Compound; Method; Powder d [pm/V]; Largest d with pump and harmonic polarised alike [pm/V]; Refractive index; Miller ratio [pm/V]
genthelvite (Zn4Be3Si3O12S); r²SCAN; 0.17; 0.23; 1.751; 0.019